{"compound": "Sn4SSeTe2", "space_group": "R-3m, No. 166", "method": "DFT (LDA)", "conventional cell volume (hexagonal axes) [Å³]": 654.1, "number of formula units Z": 3}
{"compound": "Mg3Ti2O7", "space_group": "Cmc21, No. 36", "method": "DFT-HSE06", "unit cell volume (Z = 4) [Å³]": 481.0}
{"compound": "CsPbBrCl2 perovskite", "space_group": "P4/mmm, No. 123", "method": "DFT-PBEsol", "unit-cell volume [Å³]": 185.6, "number of atoms in the cell": 5}
{"compound": "LiSrBS3", "space_group": "Pnma", "method": "DFT-r2SCAN", "unit cell volume (24 atoms) [Å³]": 487.0}